Computed values

NpCu4Al8 (I4/mmm) (+3% biaxial strain in the (001) plane) was studied in PET-OMat-S (machine-learned potential), where its E<sub>strained</sub> − E<sub>unstrained</sub> equals 16.45 meV per atom and its average in-plane normal stress (+ tensile, − compressive) equals 5.475 GPa.

Within DFT (r2SCAN), Ca2MgPtO6 (P21/c) is found to have an elastic constant C<sub>46</sub> of -0.9 GPa.

BaCa<sub>2</sub>Br<sub>6</sub> (P-31m) was studied in hybrid DFT (HSE06) (remark: without LO-TO splitting), where its highest optical phonon frequency at Γ equals 204 cm-1.

Within DFT (r2SCAN), a neutral Ru monovacancy (VRu) in Sr<sub>4</sub>Ru<sub>3</sub>O<sub>10</sub> (Cmce) (under ruthenium-rich conditions, 8d position at fractional coordinates 0.14, 0, 0) is found to have a formation energy without structural relaxation of 4.64 eV and a Δμ<sub>tot</sub> of 2 Bohr magnetons.

Sr2Ca (C2/m) was studied in DFT (r2SCAN), where its nearest-neighbour Sr–Ca distance equals 4.09 Å and its minimum Sr–Sr interatomic distance equals 4.09 Å.

Within DFT (r2SCAN), CuNb<sub>3</sub>O<sub>8</sub> (P2<sub>1</sub>/c) is found to have a density of 5.63 g/cm^3, an energy relative to competing phases of 18 meV per atom and a cohesive energy of the solid of 6.40 eV/atom.

Within TM, Al<sub>2</sub>SSe<sub>2</sub> (I4<sub>1</sub>md) is found to have a m<sub>e</sub>* of 0.40 m₀.

BaAgGaGe<sub>2</sub> (I-4m2) was studied in DFT (r2SCAN), where its average QTAIM charge of Ba equals 1.26 e, its average QTAIM charge of Ag equals -0.28 e, its average QTAIM charge of Ga equals 0.08 e and its average QTAIM charge of Ge equals -0.53 e.

C40 NbSi<sub>2</sub> (P6<sub>4</sub>22) was studied in DFT (r2SCAN), where its phonon contribution to the basal-plane electrical resistivity at 300 K equals 40.65 μΩ cm, its 300 K lattice-scattering resistivity along c equals 21.74 μΩ cm, its λ<sub>ep</sub> equals 0.369 and its 300 K electron mean free path equals 7.769 nm. In the lab, it shows a resistivity of 39.2 μΩ cm (CrSi2 type, single crystal, in the basal plane, 298 K) and a resistivity of 22 μΩ cm (CrSi2 type, single crystal, along c, 298 K).

Cd3BiI3 (Pm) was studied in PET-OMat-S (machine-learned potential), where its lowest optical phonon frequency at Γ (imaginary shown as negative) equals 17.18 cm-1.

Sc<sub>3</sub>AgAl<sub>2</sub> (P4/mmm) was studied in DFT-PBEsol, where its lowest optical phonon frequency at Γ (imaginary shown as negative) equals 94.31 cm-1.

Ni6GaSi (P4/mmm) was studied in DFT (r2SCAN), where its electric field gradient V<sub>zz</sub> at Ga equals 0.67 ×10²¹ V/m², its η of the EFG at Ga equals 0.00, its abs(C<sub>Q</sub>) for Ga equals 2.78 MHz, its highest Ga NQR frequency equals 1.39 MHz, its electric field gradient V<sub>zz</sub> at Si equals -0.31 ×10²¹ V/m² and its η of the EFG at Si equals 0.00.

SrLa<sub>2</sub>Rh<sub>4</sub>As<sub>4</sub> (Pmmm) was studied in DFT (r2SCAN) (remark: metallic, and in good metals electrons carry most of the heat), where its B/G ratio equals 2.16, its P-wave velocity V<sub>P</sub> equals 4.57 km s⁻¹, its transverse acoustic velocity equals 2.45 km s⁻¹, its average sound velocity equals 2.73 km s⁻¹, its Debye characteristic temperature equals 297 K and its κ<sub>L</sub>,min equals 0.70 W/m·K.

Cs<sub>2</sub>LiInCl<sub>6</sub> (R-3m) was studied in r²SCAN+rVV10 and r²SCAN, where its Fröhlich coupling constant α for electrons equals 4.79, its electron-polaron binding energy E<sub>b</sub> equals 136 meV, its hole Fröhlich coupling constant equals 6.67 and its mean longitudinal optical phonon energy equals 26 meV.

ScNi6P4 (P-6m2) was studied in DFT (r2SCAN), where its mean atoms-in-molecules (AIM) basin volume for Sc equals 10.1 Å³, its mean atoms-in-molecules (AIM) basin volume for Ni equals 10.3 Å³ and its mean atoms-in-molecules (AIM) basin volume for P equals 14.5 Å³.

Within hybrid DFT (HSE06), C<sub>14</sub>H<sub>10</sub>N<sub>4</sub>O<sub>6</sub>S (P-1) is found to have a theoretical smallest direct gap of 2.44 eV and a theoretical band gap including spin-orbit coupling of 2.40 eV.